Calculated properties

interface of InxGa1−xAs (x = 0.875) with InxAl1−xAs (x = 0.8125), coherently strained to (001)-oriented In0.875Al0.125As | HSE06 + spin-orbit coupling | conduction band offset ΔE_c (positive if lower in In0.875Ga0.125As): 0.246 eV | valence band offset ΔE_v (positive if lower in In0.8125Al0.1875As): 0.0917 eV | calculated band gap of In0.875Ga0.125As: 0.338 eV | calculated band gap of In0.8125Al0.1875As: 0.676 eV
CdSe0.1875Te0.8125/Zn0.0625Cd0.5Mg0.4375Te on CdTe(001) | HSE06 + spin-orbit coupling | conduction band offset ΔE_c (positive if lower in CdSe0.1875Te0.8125): 0.583 eV | valence band offset ΔE_v (positive if lower in Zn0.0625Cd0.5Mg0.4375Te): 0.212 eV | calculated band gap of CdSe0.1875Te0.8125: 1.128 eV | calculated band gap of Zn0.0625Cd0.5Mg0.4375Te: 1.923 eV
interface of MgS1−xSex (x = 0.125) with ZnS1−xSex (x = 0.5), coherently strained to (001)-oriented GaAs | HSE06 + spin-orbit coupling | conduction band offset ΔE_c (positive if lower in MgS0.875Se0.125): -0.462 eV | valence band offset ΔE_v (positive if lower in ZnS0.5Se0.5): -1.18 eV | calculated band gap of MgS0.875Se0.125: 4.23 eV | calculated band gap of ZnS0.5Se0.5: 2.60 eV
Al0.375Ga0.625N/GaN on GaN(0001) | HSE06 + spin-orbit coupling | conduction band offset ΔE_c (positive if lower in Al0.375Ga0.625N): -0.422 eV | calculated band gap of Al0.375Ga0.625N: 3.881 eV | calculated band gap of GaN: 3.223 eV
interface of AlAs1−xSbx (x = 0.25) with AlAs, coherently strained to (001)-oriented AlAs0.75Sb0.25 | HSE06 + spin-orbit coupling | conduction band offset ΔE_c (positive if lower in AlAs0.75Sb0.25): -0.113 eV | valence band offset ΔE_v (positive if lower in AlAs): 0.286 eV | calculated band gap of AlAs0.75Sb0.25: 1.62 eV | calculated band gap of AlAs: 1.79 eV
interface of La0.5Bi0.5Ga0.75In0.25O3 with KTaO3, coherently strained to (001)-oriented La0.5Bi0.5Ga0.75In0.25O3 | a dielectric-dependent hybrid + spin-orbit coupling (remark: this method failed a lab check: barrier for electrons) | conduction band offset ΔE_c (positive if lower in La0.5Bi0.5Ga0.75In0.25O3): -0.970 eV
Cd0.6875Mg0.3125Se0.8125Te0.1875/Zn0.5Cd0.5Se0.5Te0.5 on GaSb(001) | HSE06 + spin-orbit coupling | conduction band offset ΔE_c (positive if lower in Cd0.6875Mg0.3125Se0.8125Te0.1875): 0.179 eV | valence band offset ΔE_v (positive if lower in Zn0.5Cd0.5Se0.5Te0.5): -0.471 eV | calculated band gap of Cd0.6875Mg0.3125Se0.8125Te0.1875: 1.755 eV | calculated band gap of Zn0.5Cd0.5Se0.5Te0.5: 1.464 eV
interface of InxGa1−xAs (x = 0.25) with Al0.875Ga0.125As0.75Sb0.25, coherently strained to (001)-oriented GaAs | HSE06 + spin-orbit coupling | conduction band offset ΔE_c (positive if lower in In0.25Ga0.75As): 0.335 eV | valence band offset ΔE_v (positive if lower in Al0.875Ga0.125As0.75Sb0.25): 0.129 eV | calculated band gap of In0.25Ga0.75As: 0.950 eV | calculated band gap of Al0.875Ga0.125As0.75Sb0.25: 1.41 eV
interface of In0.1875Al0.8125As0.25Sb0.75 with GaAs1−xSbx (x = 0.875), coherently strained to (110)-oriented InAs | HSE06 + spin-orbit coupling | conduction band offset ΔE_c (positive if lower in In0.1875Al0.8125As0.25Sb0.75): -0.544 eV | valence band offset ΔE_v (positive if lower in GaAs0.125Sb0.875): -0.427 eV | calculated band gap of In0.1875Al0.8125As0.25Sb0.75: 1.43 eV | calculated band gap of GaAs0.125Sb0.875: 0.459 eV
interface of AlxGa1−xN (x = 0.4375) with AlxGa1−xN (x = 0.125), coherently strained to (0001)-oriented GaN | HSE06 + spin-orbit coupling | conduction band offset ΔE_c (positive if lower in Al0.4375Ga0.5625N): -0.364 eV | calculated band gap of Al0.4375Ga0.5625N: 4.003 eV | calculated band gap of Al0.125Ga0.875N: 3.466 eV
In0.875Al0.125As0.8125Sb0.1875/In0.0625Ga0.9375Sb on GaSb(001) | HSE06 + spin-orbit coupling | conduction band offset ΔE_c (positive if lower in In0.875Al0.125As0.8125Sb0.1875): 0.650 eV | valence band offset ΔE_v (positive if lower in In0.0625Ga0.9375Sb): -0.513 eV | calculated band gap of In0.875Al0.125As0.8125Sb0.1875: 0.362 eV | calculated band gap of In0.0625Ga0.9375Sb: 0.499 eV
SrTiO3/Sr0.5Pb0.5TiO3 on KTaO3(001) | a dielectric-dependent hybrid + spin-orbit coupling (remark: this method failed a lab check: barrier for electrons) | conduction band offset ΔE_c (positive if lower in SrTiO3): -0.085 eV
interface of InP with InAs1−xPx (x = 0.875), coherently strained to (001)-oriented InAs0.125P0.875 | HSE06 + spin-orbit coupling | conduction band offset ΔE_c (positive if lower in InP): -0.056 eV | valence band offset ΔE_v (positive if lower in InAs0.125P0.875): -0.061 eV | calculated band gap of InP: 1.343 eV | calculated band gap of InAs0.125P0.875: 1.227 eV
GaAs0.125Sb0.875/Al0.0625Ga0.9375As0.4375Sb0.5625 on GaAs0.4375Sb0.5625(001) | HSE06 + spin-orbit coupling | conduction band offset ΔE_c (positive if lower in GaAs0.125Sb0.875): -0.210 eV | valence band offset ΔE_v (positive if lower in Al0.0625Ga0.9375As0.4375Sb0.5625): 0.329 eV | calculated band gap of GaAs0.125Sb0.875: 0.642 eV | calculated band gap of Al0.0625Ga0.9375As0.4375Sb0.5625: 0.762 eV
interface of BaSnO3 with AgNbO3, coherently strained to (001)-oriented PrScO3 | a dielectric-dependent hybrid + spin-orbit coupling (remark: this method failed a lab check: barrier for electrons) | conduction band offset ΔE_c (positive if lower in BaSnO3): -0.0630 eV
interface of AlAs1−xPx (x = 0.5) with AlP, coherently strained to (001)-oriented AlP | HSE06 + spin-orbit coupling | conduction band offset ΔE_c (positive if lower in AlAs0.5P0.5): -0.0510 eV | valence band offset ΔE_v (positive if lower in AlP): 0.401 eV | calculated band gap of AlAs0.5P0.5: 1.90 eV | calculated band gap of AlP: 2.25 eV
In0.875Al0.125P0.75Sb0.25/InAs on InAs(110) | HSE06 + spin-orbit coupling | conduction band offset ΔE_c (positive if lower in In0.875Al0.125P0.75Sb0.25): -0.452 eV | valence band offset ΔE_v (positive if lower in InAs): 0.0334 eV | calculated band gap of In0.875Al0.125P0.75Sb0.25: 0.718 eV | calculated band gap of InAs: 0.300 eV
interface of ZnS1−xTex (x = 0.9375) with CdS1−xSex (x = 0.625), coherently strained to (001)-oriented ZnS0.0625Te0.9375 | HSE06 + spin-orbit coupling | conduction band offset ΔE_c (positive if lower in ZnS0.0625Te0.9375): -1.273 eV | valence band offset ΔE_v (positive if lower in CdS0.375Se0.625): 0.914 eV | calculated band gap of ZnS0.0625Te0.9375: 1.942 eV | calculated band gap of CdS0.375Se0.625: 1.583 eV
interface of Si1−xGex (x = 0.8125) with Si1−xSnx (x = 0.09375), coherently strained to (001)-oriented Si0.5Ge0.5 | HSE06 + spin-orbit coupling | conduction band offset ΔE_c (positive if lower in Si0.1875Ge0.8125): -0.424 eV | valence band offset ΔE_v (positive if lower in Si0.90625Sn0.09375): 0.451 eV | calculated band gap of Si0.1875Ge0.8125: 0.812 eV | calculated band gap of Si0.90625Sn0.09375: 0.839 eV
interface of Si with Si1−xGex (x = 0.40625), coherently strained to (110)-oriented Si | HSE06 + spin-orbit coupling | conduction band offset ΔE_c (positive if lower in Si): 0.095 eV | valence band offset ΔE_v (positive if lower in Si0.59375Ge0.40625): -0.445 eV | calculated band gap of Si: 1.123 eV | calculated band gap of Si0.59375Ge0.40625: 0.772 eV
interface of AlxGa1−xSb (x = 0.1875) with GaSb, coherently strained to (001)-oriented GaSb | HSE06 + spin-orbit coupling | conduction band offset ΔE_c (positive if lower in Al0.1875Ga0.8125Sb): -0.127 eV | valence band offset ΔE_v (positive if lower in GaSb): -0.0836 eV | calculated band gap of Al0.1875Ga0.8125Sb: 0.800 eV | calculated band gap of GaSb: 0.589 eV
interface of Hg0.25Zn0.75Se0.625Te0.375 with Hg0.125Zn0.875S0.4375Te0.5625, coherently strained to (110)-oriented InP | HSE06 + spin-orbit coupling | conduction band offset ΔE_c (positive if lower in Hg0.25Zn0.75Se0.625Te0.375): 0.352 eV | valence band offset ΔE_v (positive if lower in Hg0.125Zn0.875S0.4375Te0.5625): 0.079 eV | calculated band gap of Hg0.25Zn0.75Se0.625Te0.375: 1.151 eV | calculated band gap of Hg0.125Zn0.875S0.4375Te0.5625: 1.582 eV
interface of AlAs1−xPx (x = 0.625) with GaAs, coherently strained to (001)-oriented GaAs | HSE06 + spin-orbit coupling | conduction band offset ΔE_c (positive if lower in AlAs0.375P0.625): 0.188 eV | valence band offset ΔE_v (positive if lower in GaAs): -0.779 eV | calculated band gap of AlAs0.375P0.625: 1.895 eV | calculated band gap of GaAs: 1.304 eV
interface of BaxSr1−xZrO3 (x = 0.5) with SrSnO3, coherently strained to (001)-oriented Ba0.5Sr0.5ZrO3 | a dielectric-dependent hybrid + spin-orbit coupling (remark: this method failed a lab check: barrier for electrons) | conduction band offset ΔE_c (positive if lower in Ba0.5Sr0.5ZrO3): -1.816 eV